V₃Te [Pm3̄m, no. 221] by MACE-MPA-0 (machine-learned potential) => conventional cell volume 60.40 Å³, number of formula units Z 1
ReSnTe₄ [C2/m, no. 12] by r²SCAN+rVV10 => conventional cell volume (Z = 2) 344.2 Å³
Mg2Cd2S3Te [R3m] by HISS => conventional cell volume (hexagonal axes) 630.4 Å³, number of formula units Z 3
half-Heusler ScPtSb [F-43m] by r²SCAN => conventional cell volume (12 atoms) 256.3 Å³